DFT results

orthorhombic Ti4InC (Cmcm, No. 63) / r2SCAN / total magnetic moment per atom: 0.00 μ_B/atom
monoclinic arsenic sulfoiodide (C2/m, No. 12) / LDA / lowest zone-center optical phonon frequency (negative if imaginary): 22.17 cm⁻¹
orthorhombic MgHf5Ir6 (Immm, No. 71) / r2SCAN / Hf 5d partial density of states at the Fermi level per eV per Hf atom: 0.57 / Ir 5d partial density of states at the Fermi level per eV per Ir atom: 0.33
tetragonal NiCo2F6 (P42/mnm, No. 136) / HSE06 / calculated Eg (direct): 5.13 eV